DFT results

We ran LDA on Bi2Te [P-3m1] and found that its cell volume (Z = 3) is 297.3 Å³.